DFT results

We ran MS-B86bl on Pb2VMo2Se10 in P-3m1 (remark: another spin order may be lower) and found that its magnetic moment is 1.14 μB per formula unit.